First-principles data

## CeTiGe [I4/mmm]
PET-OMat corrected by r²SCAN, by thermodynamic integration results
T_melt (ML potential + DFT correction): 1690 K
latent heat of melting from a potential corrected by density functional theory: 75.0 kJ/mol
volume change on fusion from a machine-learning potential with DFT corrections: -1.4 %

## melt-quenched amorphous In₀.₈₅Si₀.₀₈Mg₀.₀₇O₁.₅
r²SCAN+rVV10 results
remark: a learned potential made the glass
phonon contribution to the entropy at 300 K: 2.57 k_B per atom
zero-point vibrational energy: 64.6 meV per atom

## NbV6W [Amm2]
DFT-r2SCAN results
formation energy relative to the convex hull: 66 meV per atom
cohesive energy of the solid: 5.30 eV per atom
electronic DOS g(EF): 1.27 per eV per atom
bare electronic specific heat coefficient γ: 24.00 mJ/(mol K²)
D_calc: 8.46 g/cm^3
DFT+SOC formation energy: 0.008 eV per atom

## SrCa₂S₃ [Immm]
DFT-r2SCAN results
S_vib at 50 K: 11.4 J/(mol K)
S_vib at 100 K: 51.0 J/(mol K)
S_vib at 200 K: 127.2 J/(mol K)
S_vib at 298 K: 180.6 J/(mol K)
S_vib at 600 K: 281.4 J/(mol K)
S_vib at 1000 K: 357.0 J/(mol K)

## BaAgP [P-6m2]
PET-OMAD-S (machine-learned potential) results
lowest q = 0 optical phonon frequency ν_opt (minus sign if imaginary): 95.51 cm-1
coefficient of linear expansion at 300 K averaged over the three principal axes: 14.70 ppm/K
linear thermal expansion coefficient perpendicular to the c axis at 300 K: 10.01 ppm/K
linear expansion coefficient α∥c at 300 K: 24.07 ppm/K
Grüneisen coefficient at a temperature of 300 K: 1.438
isobaric heat capacity Cp at T = 300 K: 73.35 J/(mol K)

## Sc₄TiSb₅ [I4/mmm]
DFT-r2SCAN results
formation energy relative to the convex hull: 48 meV per atom
cohesive energy of the solid: 4.31 eV per atom
electronic DOS g(EF): 0.39 per eV per atom
bare electronic specific heat coefficient γ: 9.2 mJ/(mol K²)
D_calc: 5.63 g/cm^3
DFT+SOC formation energy: -0.962 eV per atom

## Ru₂Pt₂NiAl₅ [P4/mmm]
PBEsol+DMFT results
Sommerfeld coefficient γ: 8.44 mJ/(mol K²)

## Ni₇Al [I4/mmm], biaxially strained by +1.5% in the (100) plane
PBEsol+DMFT results
Sommerfeld coefficient γ: 85.36 mJ/(mol K²)

## Ag₇Al₃ [Pmm2]
DFT-r2SCAN results
formation energy relative to the convex hull: 53 meV per atom
cohesive energy of the solid: 3.09 eV per atom
electronic DOS g(EF): 0.30 per eV per atom
bare electronic specific heat coefficient γ: 7.1 mJ/(mol K²)
D_calc: 8.27 g/cm^3

## Ce₂AgO₂S₂ [P-3m1]
DFT-r2SCAN results
formation energy relative to the convex hull: 78 meV per atom
cohesive energy of the solid: 5.66 eV per atom
electronic DOS g(EF): 0.68 per eV per atom
bare electronic specific heat coefficient γ: 11.20 mJ/(mol K²)
D_calc: 5.34 g/cm^3

## PdAu₃Ga₃ [C2/m]
DFT-r2SCAN results
formation energy relative to the convex hull: 94 meV per atom
cohesive energy of the solid: 3.50 eV per atom
electronic DOS g(EF): 0.24 per eV per atom
bare electronic specific heat coefficient γ: 3.99 mJ/(mol K²)
D_calc: 11.76 g/cm^3
DFT+SOC formation energy: -0.238 eV per atom

## ZrTiVS₆ [Cm], in the ZrTiSnS₆ lattice
PBEsol+DMFT results
Sommerfeld coefficient γ: 54.216 mJ/(mol K²)